1. BiK2SbYb2 (P4mm): r²SCAN+rVV10 zz component of the Bi electric-field-gradient tensor in its principal axis system 11.8 ×10²¹ V/m², asymmetry parameter η of the Bi EFG tensor 0.00, modulus of the bismuth nuclear quadrupole coupling e²Qq/h 120 MHz, highest NQR transition frequency for Bi 20.0 MHz, zz component of the Sb electric-field-gradient tensor in its principal axis system 4.37 ×10²¹ V/m², asymmetry parameter η of the Sb EFG tensor 0.00
2. AsAuO6Te (P-31c): r²SCAN zz component of the As electric-field-gradient tensor in its principal axis system 1.97 ×10²¹ V/m², asymmetry parameter η of the As EFG tensor 0.00, modulus of the arsenic nuclear quadrupole coupling e²Qq/h 14.9 MHz, highest NQR transition frequency for As 7.43 MHz, zz component of the Te electric-field-gradient tensor in its principal axis system 5.71 ×10²¹ V/m², asymmetry parameter η of the Te EFG tensor 0.00
3. InSbCl6 (P3): r²SCAN+rVV10 zz component of the In electric-field-gradient tensor in its principal axis system 0.52 ×10²¹ V/m², asymmetry parameter η of the In EFG tensor 0.00, modulus of the indium nuclear quadrupole coupling e²Qq/h 9.74 MHz, highest NQR transition frequency for In 1.62 MHz, zz component of the Sb electric-field-gradient tensor in its principal axis system 1.65 ×10²¹ V/m², asymmetry parameter η of the Sb EFG tensor 0.00
4. Br6KMoNa (P-31c): r²SCAN+U+rVV10 zz component of the Br electric-field-gradient tensor in its principal axis system 27.4 ×10²¹ V/m², asymmetry parameter η of the Br EFG tensor 0.27, modulus of the bromine nuclear quadrupole coupling e²Qq/h 204 MHz, highest NQR transition frequency for Br 103 MHz
5. La2GaGe3 (Pmm2): r²SCAN zz component of the Ga electric-field-gradient tensor in its principal axis system 2.69 ×10²¹ V/m², asymmetry parameter η of the Ga EFG tensor 0.74, modulus of the gallium nuclear quadrupole coupling e²Qq/h 11.1 MHz, highest NQR transition frequency for Ga 6.05 MHz
6. LiPb2B5O10 (P21/m): r²SCAN zz component of the Li electric-field-gradient tensor in its principal axis system -0.121 ×10²¹ V/m², asymmetry parameter η of the Li EFG tensor 0.36, modulus of the lithium nuclear quadrupole coupling e²Qq/h 0.117 MHz, highest NQR transition frequency for Li 0.060 MHz, zz component of the Pb electric-field-gradient tensor in its principal axis system -24.1 ×10²¹ V/m², asymmetry parameter η of the Pb EFG tensor 0.64
7. Sc3Pd2Zn9 (Immm): r²SCAN zz component of the Pd electric-field-gradient tensor in its principal axis system 3.49 ×10²¹ V/m², asymmetry parameter η of the Pd EFG tensor 1, modulus of the palladium nuclear quadrupole coupling e²Qq/h 55.7 MHz, highest NQR transition frequency for Pd 14.7 MHz
8. Cu7In3La2 (P2/m): r²SCAN zz component of the La electric-field-gradient tensor in its principal axis system 3.32 ×10²¹ V/m², asymmetry parameter η of the La EFG tensor 0.51, modulus of the lanthanum nuclear quadrupole coupling e²Qq/h 16.5 MHz, highest NQR transition frequency for La 3.44 MHz
9. CdNpO6Ra2 (Fm-3m): r²SCAN+U zz component of the Ra electric-field-gradient tensor in its principal axis system -0.007 ×10²¹ V/m², asymmetry parameter η of the Ra EFG tensor 0.00, zz component of the Cd electric-field-gradient tensor in its principal axis system 0.033 ×10²¹ V/m², asymmetry parameter η of the Cd EFG tensor 0.00, zz component of the O electric-field-gradient tensor in its principal axis system 3.96 ×10²¹ V/m², asymmetry parameter η of the O EFG tensor 0.00
10. Mn3PdS6 (R-3): r²SCAN zz component of the S electric-field-gradient tensor in its principal axis system 5.70 ×10²¹ V/m², asymmetry parameter η of the S EFG tensor 0.09, modulus of the sulfur nuclear quadrupole coupling e²Qq/h 9.57 MHz, highest NQR transition frequency for S 4.79 MHz
11. Hf2WZn (P4/mmm): r²SCAN zz component of the Zn electric-field-gradient tensor in its principal axis system -1.31 ×10²¹ V/m², asymmetry parameter η of the Zn EFG tensor 0.00, modulus of the zinc nuclear quadrupole coupling e²Qq/h 3.87 MHz, highest NQR transition frequency for Zn 1.16 MHz
12. Sb2S3 (antimony(III) sulfide) (R-3m): r²SCAN+rVV10 zz component of the Sb electric-field-gradient tensor in its principal axis system -0.90 ×10²¹ V/m², asymmetry parameter η of the Sb EFG tensor 0.00, modulus of the antimony nuclear quadrupole coupling e²Qq/h 11.8 MHz, highest NQR transition frequency for Sb 3.54 MHz
13. O4Pt2Y (I41/a): r²SCAN zz component of the Y electric-field-gradient tensor in its principal axis system 5.16 ×10²¹ V/m², asymmetry parameter η of the Y EFG tensor 0.00, zz component of the O electric-field-gradient tensor in its principal axis system -10.3 ×10²¹ V/m², asymmetry parameter η of the O EFG tensor 0.57, modulus of the oxygen nuclear quadrupole coupling e²Qq/h 6.40 MHz, highest NQR transition frequency for O 1.82 MHz
14. Fe6MnTi5 (Immm): r²SCAN zz component of the Mn electric-field-gradient tensor in its principal axis system -0.16 ×10²¹ V/m², asymmetry parameter η of the Mn EFG tensor 0.76, modulus of the manganese nuclear quadrupole coupling e²Qq/h 1.29 MHz, highest NQR transition frequency for Mn 0.355 MHz
15. Cu2SnSe2S (Cmc21): r²SCAN zz component of the Cu electric-field-gradient tensor in its principal axis system 1.39 ×10²¹ V/m², asymmetry parameter η of the Cu EFG tensor 0.24, modulus of the copper nuclear quadrupole coupling e²Qq/h 7.42 MHz, highest NQR transition frequency for Cu 3.74 MHz, zz component of the Sn electric-field-gradient tensor in its principal axis system -11.9 ×10²¹ V/m², asymmetry parameter η of the Sn EFG tensor 0.68
16. FeNi2 (Cmcm): r²SCAN zz component of the Fe electric-field-gradient tensor in its principal axis system -0.95 ×10²¹ V/m², asymmetry parameter η of the Fe EFG tensor 0.83
17. AlC2N4Na (Pbcn): r²SCAN zz component of the Na electric-field-gradient tensor in its principal axis system 1.05 ×10²¹ V/m², asymmetry parameter η of the Na EFG tensor 0.48, modulus of the sodium nuclear quadrupole coupling e²Qq/h 2.64 MHz, highest NQR transition frequency for Na 1.37 MHz, zz component of the Al electric-field-gradient tensor in its principal axis system 0.32 ×10²¹ V/m², asymmetry parameter η of the Al EFG tensor 0.47
18. Ba3KNpS6 (R-3c): r²SCAN+rVV10 zz component of the K electric-field-gradient tensor in its principal axis system -2.94 ×10²¹ V/m², asymmetry parameter η of the K EFG tensor 0.00, modulus of the potassium nuclear quadrupole coupling e²Qq/h 4.28 MHz, highest NQR transition frequency for K 2.14 MHz, zz component of the Ba electric-field-gradient tensor in its principal axis system -7.50 ×10²¹ V/m², asymmetry parameter η of the Ba EFG tensor 0.26
19. I6KRb5 (C2/m): r²SCAN+rVV10 zz component of the K electric-field-gradient tensor in its principal axis system -0.028 ×10²¹ V/m², asymmetry parameter η of the K EFG tensor 0.34, modulus of the potassium nuclear quadrupole coupling e²Qq/h 0.041 MHz, highest NQR transition frequency for K 0.021 MHz
20. C4H8MnN2O6 (C2/c): r²SCAN+U+rVV10 zz component of the N electric-field-gradient tensor in its principal axis system -5.03 ×10²¹ V/m², asymmetry parameter η of the N EFG tensor 0.54, modulus of the nitrogen nuclear quadrupole coupling e²Qq/h 2.49 MHz, highest NQR transition frequency for N 2.20 MHz, zz component of the Mn electric-field-gradient tensor in its principal axis system 0.85 ×10²¹ V/m², asymmetry parameter η of the Mn EFG tensor 0.43
21. Ca2CuY (P4mm): r²SCAN zz component of the Y electric-field-gradient tensor in its principal axis system 1.80 ×10²¹ V/m², asymmetry parameter η of the Y EFG tensor 0.00, zz component of the Cu electric-field-gradient tensor in its principal axis system -0.06 ×10²¹ V/m², asymmetry parameter η of the Cu EFG tensor 0.00, modulus of the copper nuclear quadrupole coupling e²Qq/h 0.331 MHz, highest NQR transition frequency for Cu 0.166 MHz
22. Ti2Ni3Al (Cmmm): r²SCAN zz component of the Ti electric-field-gradient tensor in its principal axis system 0.91 ×10²¹ V/m², asymmetry parameter η of the Ti EFG tensor 0.35, modulus of the titanium nuclear quadrupole coupling e²Qq/h 5.43 MHz, highest NQR transition frequency for Ti 1.15 MHz, zz component of the Al electric-field-gradient tensor in its principal axis system 2.03 ×10²¹ V/m², asymmetry parameter η of the Al EFG tensor 0.58
23. BaUTeO6 (P-31c): r²SCAN zz component of the Te electric-field-gradient tensor in its principal axis system -6.09 ×10²¹ V/m², asymmetry parameter η of the Te EFG tensor 0.00, zz component of the O electric-field-gradient tensor in its principal axis system 5.68 ×10²¹ V/m², asymmetry parameter η of the O EFG tensor 0.10, modulus of the oxygen nuclear quadrupole coupling e²Qq/h 3.52 MHz, highest NQR transition frequency for O 1.05 MHz
24. CaIrSn (P-62m): r²SCAN zz component of the Ca electric-field-gradient tensor in its principal axis system -1.35 ×10²¹ V/m², asymmetry parameter η of the Ca EFG tensor 0.12, modulus of the calcium nuclear quadrupole coupling e²Qq/h 1.33 MHz, highest NQR transition frequency for Ca 0.284 MHz, zz component of the Sn electric-field-gradient tensor in its principal axis system -6.23 ×10²¹ V/m², asymmetry parameter η of the Sn EFG tensor 0.41
25. Be2CsF8Tl (C2/m): r²SCAN zz component of the Cs electric-field-gradient tensor in its principal axis system -6.30 ×10²¹ V/m², asymmetry parameter η of the Cs EFG tensor 0.70, modulus of the cesium nuclear quadrupole coupling e²Qq/h 0.523 MHz, highest NQR transition frequency for Cs 0.106 MHz, zz component of the Tl electric-field-gradient tensor in its principal axis system -5.05 ×10²¹ V/m², asymmetry parameter η of the Tl EFG tensor 0.44
26. Ca3MgMnO6 (R-3c): r²SCAN+U zz component of the Ca electric-field-gradient tensor in its principal axis system 1.59 ×10²¹ V/m², asymmetry parameter η of the Ca EFG tensor 0.99, modulus of the calcium nuclear quadrupole coupling e²Qq/h 1.57 MHz, highest NQR transition frequency for Ca 0.302 MHz, zz component of the Mg electric-field-gradient tensor in its principal axis system -1.58 ×10²¹ V/m², asymmetry parameter η of the Mg EFG tensor 0.00
27. LiO6Sr3Ta (R-3c): r²SCAN zz component of the Li electric-field-gradient tensor in its principal axis system -0.056 ×10²¹ V/m², asymmetry parameter η of the Li EFG tensor 0.00, modulus of the lithium nuclear quadrupole coupling e²Qq/h 0.054 MHz, highest NQR transition frequency for Li 0.027 MHz, zz component of the Sr electric-field-gradient tensor in its principal axis system -4.19 ×10²¹ V/m², asymmetry parameter η of the Sr EFG tensor 0.72
28. Ba2PdAu3In4 (P-4m2): r²SCAN zz component of the Ba electric-field-gradient tensor in its principal axis system -1.31 ×10²¹ V/m², asymmetry parameter η of the Ba EFG tensor 0.52, modulus of the barium nuclear quadrupole coupling e²Qq/h 7.47 MHz, highest NQR transition frequency for Ba 3.90 MHz, zz component of the Pd electric-field-gradient tensor in its principal axis system 6.94 ×10²¹ V/m², asymmetry parameter η of the Pd EFG tensor 0.00
29. Ca2FSr (Fd-3m): r²SCAN+rVV10 zz component of the Sr electric-field-gradient tensor in its principal axis system 0.00 ×10²¹ V/m², zz component of the Ca electric-field-gradient tensor in its principal axis system -4.30 ×10²¹ V/m², asymmetry parameter η of the Ca EFG tensor 0.00, modulus of the calcium nuclear quadrupole coupling e²Qq/h 4.24 MHz, highest NQR transition frequency for Ca 0.909 MHz, zz component of the F electric-field-gradient tensor in its principal axis system 0.00 ×10²¹ V/m²
30. BaCuSe2TeY (Cmcm): r²SCAN+rVV10 zz component of the Ba electric-field-gradient tensor in its principal axis system 3.33 ×10²¹ V/m², asymmetry parameter η of the Ba EFG tensor 0.88, modulus of the barium nuclear quadrupole coupling e²Qq/h 19.0 MHz, highest NQR transition frequency for Ba 10.7 MHz, zz component of the Y electric-field-gradient tensor in its principal axis system -1.41 ×10²¹ V/m², asymmetry parameter η of the Y EFG tensor 0.55
31. Al8Ca3Mg (R3m): r²SCAN zz component of the Mg electric-field-gradient tensor in its principal axis system -0.13 ×10²¹ V/m², asymmetry parameter η of the Mg EFG tensor 0.00, modulus of the magnesium nuclear quadrupole coupling e²Qq/h 0.647 MHz, highest NQR transition frequency for Mg 0.194 MHz
32. CrPd2Rh5 (I4/mmm): r²SCAN zz component of the Cr electric-field-gradient tensor in its principal axis system -1.18 ×10²¹ V/m², asymmetry parameter η of the Cr EFG tensor 0.00, modulus of the chromium nuclear quadrupole coupling e²Qq/h 4.28 MHz, highest NQR transition frequency for Cr 2.14 MHz, zz component of the Pd electric-field-gradient tensor in its principal axis system 1.29 ×10²¹ V/m², asymmetry parameter η of the Pd EFG tensor 0.00